DFT-r2SCAN predicts that a-Si31.8Al5.6O43.8N18.8 (remark: a learned potential made the glass) has an E_form of -2.285 eV/atom.

DFT-r2SCAN predicts that amorphous Si86Al7Y7 oxynitride with 14% N (remark: a learned potential made the glass) has an E_form of -2.659 eV/atom.

DFT-r2SCAN gives a-Si17.1Al12.9Y8O54.5N7.4 (remark: a learned potential made the glass) an E_form of -2.922 eV/atom.

DFT-r2SCAN predicts that a-Si27.6La2.8Mg2.1Ti2.1O65.5 (remark: a learned potential made the glass) has an E_form of -2.967 eV/atom.